Computed values

* (021) Zr₅N₆ surface in C2/m: r2SCAN adsorption energy of H by r2SCAN -0.76 eV